Simulation summary

VRh2Pt6 in #12 was studied in r²SCAN, where its vanadium 3d density of states at the Fermi energy per eV per vanadium atom equals 1.01, its rhodium 4d density of states at the Fermi energy per eV per rhodium atom equals 1.26 and its platinum 5d density of states at the Fermi energy per eV per platinum atom equals 0.84.
ScHfZnGa in #99 was studied in r²SCAN, where its scandium 3d density of states at the Fermi energy per eV per scandium atom equals 0.51, its hafnium 5d density of states at the Fermi energy per eV per hafnium atom equals 0.28, its zinc 3d density of states at the Fermi energy per eV per zinc atom equals 0.007, its gallium 4s density of states at the Fermi energy per eV per gallium atom equals 0.023 and its gallium 4p density of states at the Fermi energy per eV per gallium atom equals 0.062.
Within r²SCAN+rVV10, germanium telluride in #166 is found to have a germanium 4s density of states at the Fermi energy per eV per germanium atom of 0.019, a germanium 4p density of states at the Fermi energy per eV per germanium atom of 0.039, a tellurium 5s density of states at the Fermi energy per eV per tellurium atom of 0.004 and a tellurium 5p density of states at the Fermi energy per eV per tellurium atom of 0.041.
La2PtAl6Ge4 in #166 was studied in r²SCAN, where its lanthanum 5d density of states at the Fermi energy per eV per lanthanum atom equals 0.48, its lanthanum 4f density of states at the Fermi energy per eV per lanthanum atom equals 0.072, its platinum 5d density of states at the Fermi energy per eV per platinum atom equals 0.076, its aluminum 3p density of states at the Fermi energy per eV per aluminum atom equals 0.13, its germanium 4s density of states at the Fermi energy per eV per germanium atom equals 0.022 and its germanium 4p density of states at the Fermi energy per eV per germanium atom equals 0.12.
Within r²SCAN, La2YIn9 in #123 is found to have a lanthanum 5d density of states at the Fermi energy per eV per lanthanum atom of 0.55, a lanthanum 4f density of states at the Fermi energy per eV per lanthanum atom of 0.15, an yttrium 4d density of states at the Fermi energy per eV per yttrium atom of 0.60, an indium 5s density of states at the Fermi energy per eV per indium atom of 0.11 and an indium 5p density of states at the Fermi energy per eV per indium atom of 0.29.
Nb3V2W4 in #164 was studied in r²SCAN, where its niobium 4d density of states at the Fermi energy per eV per niobium atom equals 0.67, its vanadium 3d density of states at the Fermi energy per eV per vanadium atom equals 0.96 and its tungsten 5d density of states at the Fermi energy per eV per tungsten atom equals 0.60.
Within r²SCAN, Ta2FeCo9 in #123 is found to have a tantalum 5d density of states at the Fermi energy per eV per tantalum atom of 0.13, an iron 3d density of states at the Fermi energy per eV per iron atom of 0.25 and a cobalt 3d density of states at the Fermi energy per eV per cobalt atom of 0.49.
Sc2ZrRu3 in #123 was studied in r²SCAN, where its scandium 3d density of states at the Fermi energy per eV per scandium atom equals 0.33, its zirconium 4d density of states at the Fermi energy per eV per zirconium atom equals 0.35 and its ruthenium 4d density of states at the Fermi energy per eV per ruthenium atom equals 0.36.